1. Mg4Ir7As6 in Im-3m: DFT (r2SCAN) isochoric heat capacity (50 K) 124 J/(mol K), isochoric heat capacity (100 K) 267 J/(mol K), isochoric heat capacity (200 K) 371 J/(mol K), isochoric heat capacity (298 K) 398 J/(mol K), isochoric heat capacity (600 K) 418 J/(mol K), isochoric heat capacity (1000 K) 422 J/(mol K)
2. Ag4ZnSn in P4/mmm: DFT (r2SCAN) energy above hull 59 meV/atom, cohesive energy 2.66 eV/atom, states at Fermi level 0.25 per eV per atom, unenhanced Sommerfeld coefficient 3.48 mJ/(mol K²), density 9.41 g/cm³, formation energy with spin-orbit coupling 0.041 eV/atom
3. Ba4NpTa3O12 in Im-3m: DFT (r2SCAN) energy above hull 75 meV/atom, cohesive energy 6.69 eV/atom, states at Fermi level 0.36 per eV per atom, unenhanced Sommerfeld coefficient 16.8 mJ/(mol K²), density 8.63 g/cm³, formation energy with spin-orbit coupling -3.171 eV/atom
4. CaLa2Pd4Sb3 in P-4m2: DFT (r2SCAN) energy above hull 91 meV/atom, cohesive energy 4.40 eV/atom, states at Fermi level 0.33 per eV per atom, unenhanced Sommerfeld coefficient 7.8 mJ/(mol K²), density 7.83 g/cm³, formation energy with spin-orbit coupling -1.001 eV/atom
5. V2Ni2Pt in Immm: r2SCAN, harmonic, at constant volume harmonic heat capacity at 298 K by r2SCAN 116.0 J/(mol K)
6. MgPtGe in F-43m: DFT (r2SCAN) energy above hull 37 meV/atom, cohesive energy 4.37 eV/atom, states at Fermi level 0.43 per eV per atom, unenhanced Sommerfeld coefficient 3.03 mJ/(mol K²), density 8.81 g/cm³, formation energy with spin-orbit coupling -0.596 eV/atom
7. Y3Au2Al3 in P-62m: DFT (r2SCAN) energy above hull 132 meV/atom, cohesive energy 4.40 eV/atom, states at Fermi level 0.56 per eV per atom, unenhanced Sommerfeld coefficient 10.48 mJ/(mol K²), density 6.86 g/cm³, formation energy with spin-orbit coupling -0.678 eV/atom
8. Nd5Zr3Ni16As12 in P-62m: DFT (r2SCAN) energy above hull 0.0 meV/atom, states at Fermi level 0.50 per eV per atom, unenhanced Sommerfeld coefficient 42.5 mJ/(mol K²), density 8.36 g/cm³
9. EuCo8P5 in Pmmn: DFT (r2SCAN) energy above hull 4 meV/atom, cohesive energy 4.68 eV/atom, states at Fermi level 0.36 per eV per atom, unenhanced Sommerfeld coefficient 12.0 mJ/(mol K²), density 7.65 g/cm³
10. Cu2HgSnTe4 in I-42m: r2SCAN+rVV10 energy above hull 2 meV/atom, cohesive energy 2.98 eV/atom, states at Fermi level 0.03 per eV per atom, unenhanced Sommerfeld coefficient 0.48 mJ/(mol K²), density 6.68 g/cm³, formation energy with spin-orbit coupling -0.164 eV/atom; vs experimental value: density = 6.76 g/cm³ (stannite, 300 K, X-ray)
11. ScZrPd4Ga2 in P-6m2: DFT (r2SCAN) energy above hull 23 meV/atom, cohesive energy 4.80 eV/atom, states at Fermi level 0.63 per eV per atom, unenhanced Sommerfeld coefficient 12.00 mJ/(mol K²), density 8.56 g/cm³
12. Ca4ScPd5 in P4/mmm: DFT (r2SCAN) energy above hull 12 meV/atom, cohesive energy 4.00 eV/atom, states at Fermi level 0.41 per eV per atom, unenhanced Sommerfeld coefficient 9.8 mJ/(mol K²), density 5.90 g/cm³
13. Ta5Nb4In2 in C2/m: DFT (r2SCAN) energy above hull 79 meV/atom, cohesive energy 6.37 eV/atom, states at Fermi level 0.96 per eV per atom, unenhanced Sommerfeld coefficient 24.8 mJ/(mol K²), density 12.22 g/cm³, formation energy with spin-orbit coupling 0.019 eV/atom
14. Li5V2Fe4C2F5 in P4/nmm: a learned potential, quasi-harmonic to first order, at constant pressure, on a structure that the potential relaxed and DFT didn't heat capacity at constant pressure at 300 K by a learned potential 374 J/(mol K)
15. Sr3Ca5Te8 in R-3m: r2SCAN+rVV10 vibrational entropy (50 K) 101 J/(mol K), vibrational entropy (100 K) 278 J/(mol K), vibrational entropy (200 K) 520 J/(mol K), vibrational entropy (298 K) 672 J/(mol K), vibrational entropy (600 K) 947 J/(mol K), vibrational entropy (1000 K) 1150 J/(mol K)
16. TiAl3N4 in Pm-3m: DFT-PBEsol mean linear thermal expansion coefficient at 300 K 7.312 10⁻⁶/K, mean Grüneisen parameter at 300 K 1.773, heat capacity at constant pressure at 300 K 138.96 J/(mol K), entropy at 298.15 K 96.00 J/(mol K)